With DFT-r2SCAN, we obtain for Cs3TlMo2O8 (P-3m1, no. 164) a valence-band separation Ev1 − Ev2 of 0.51 eV.

With DFT-r2SCAN, we obtain for Ag2CdGeS4 (I-4, no. 82) ((001)-plane biaxial strain: +2.25%) a softest optical mode frequency at q = 0 (negative if unstable) of 25.83 1/cm.

Calculations on a (0001) slab of InMoO4 (P-3m1, no. 164) (top layer a half layer of In, then O, from the bulk band edges) with DFT-HSE06 yield a surface electron affinity (EA) of 3.45 eV.

Calculations on La2Mo2C3 (C2/m, no. 12) with DFT-r2SCAN yield a dip position in the reflection spectrum of 480 nm and a reflectance at the dip of 39 %.

With TASK, we obtain for SrMoWS6 (C2/m, no. 12) a me* of 0.62 m0.

Calculations on La5Ru2Ag (I4/mcm, no. 140) with DFT-r2SCAN yield a 4d orbital population per Ag atom (occupied states) of 9.8 and a centre of gravity of the occupied Ag 4d states with respect to the Fermi energy of -5.02 eV.

With DFT-r2SCAN, we obtain for YRuSi2 (P21/m, no. 11) a density of 5.79 g/cm^3, an energy above the convex hull of competing phases of -2 meV/atom, a cohesive energy per atom of 5.84 eV/atom and a Fermi-level density of states of 0.37 per eV per atom.

Calculations on Zn2TeS (I-42d, no. 122) with Pollmann-Büttner model on r2SCAN+rVV10, with the ions' screening yield a direct exciton binding energy including phonon screening of 0.0171 eV and a direct-exciton radius r_exc including lattice polarization of 41.9 Å.

With PET-OMat-S+D3(BJ) (machine-learned potential), we obtain for Nb2AsP (Pc) (+1.8% shear strain between [100] and [010]) (remark: without LO-TO splitting) a highest phonon wavenumber at q = 0 (without LO–TO splitting) of 376 1/cm.

Calculations on RaPoI (Immm, no. 71) with r2SCAN+rVV10 yield a valence-band separation Ev1 − Ev2 of 0.09 eV.

Calculations on Sn3GeO8 (C2/m, no. 12) with PET-OMat-S (machine-learned potential) yield a mean atomic volume of 11.9 Å^3/atom.

With r2SCAN+rVV10, we obtain for Ag2Te3S (Cc, no. 9) a shortest Te–S distance of 2.42 Å, a shortest Ag–S distance of 2.50 Å and a shortest Ag–Te distance of 2.74 Å.